Calculated properties

According to PBEsol+U, BaNiZnF6 (P312) has a cell volume V of 136.5 Å³, a number of formula units Z of 1 and a volume per atom of 15.17 Å³.
According to MACE-MPA-0 (machine-learned potential), MgGe2Zn4O7 (R3m) has a cell volume V (hexagonal axes) of 568.9 Å³ and a number of atoms in the cell of 42.
At the DFT (PBEsol) level, ordered Ge0.5Sn0.5Ta2C2 (I-4) shows a cell volume V (20 atoms) of 317.6 Å³.
According to r2SCAN meta-GGA, Zn2WPN5 (Cc) has a cell volume V (Z = 4) of 477.7 Å³.
According to r2SCAN+rVV10, 1T-SnSe2 has a cell volume V of 79.22 Å³ and a number of atoms in the cell of 3.
According to r2SCAN meta-GGA, Y12Ni2Sn3 (I4/mmm) has a cell volume V (34 atoms) of 944.2 Å³ and a volume per atom of 27.77 Å³.
According to vdW-DF, LaAuSe2 (Pnnm) has a cell volume V (Z = 2) of 243.5 Å³.
At the DFT-LDA level, B2 CoGa (Pm-3m) shows a cell volume V (Z = 1) of 22.24 Å³ and a volume per atom of 11.12 Å³.
According to r2SCAN+rVV10, Ti2SSe2Te (P3m1) has a cell volume V of 136.3 Å³ and a number of formula units Z of 1.
At the HSE06 hybrid DFT level, Na2YBiTe4 (P2/m) shows a cell volume V of 258.6 Å³, a number of formula units Z of 1 and a volume per atom of 32.32 Å³.
According to r2SCAN meta-GGA, ordered InAl0.5Ga0.5Se3 (P1) has a cell volume V (10 atoms) of 277.4 Å³.
According to PBE+D3(BJ), ordered InSe0.5S0.5 (P3m1) has a cell volume V (8 atoms) of 221.6 Å³.
At the vdW-DF2 level, pyrite FeS2 (Pa-3) shows a cell volume V (12 atoms) of 177.5 Å³.
According to DFT (PBEsol), ordered MgS0.5Se0.5 (P-4m2) has a cell volume V of 97.11 Å³ and a number of atoms in the cell of 4.
According to PET-OMat-S (machine-learned potential), BaCu3O4 (Cmmm) has a cell volume V of 248.6 Å³ and a number of formula units Z of 2.
According to PET-MAD-S 1.6 (machine-learned potential), ordered Sn0.25Ge0.5Si0.25O2 (P-4) has a cell volume V of 201.4 Å³, a number of atoms in the cell of 12 and a volume per atom of 16.78 Å³.